Calculated properties

formula  symmetry  functional  volume per atom [A^3/atom]
Mg₂CdZnSe₄ (magnesium cadmium zinc selenide)  P4̄m2  LDA  25.2
AlBaAs₂O₈  P3̄m1  HISS+SOC  14.6
Ti₄VZn₅ intermetallic  Pmmm  r²SCAN  15.0
HfRuAl2  F-43m  SCAN+rVV10  15.4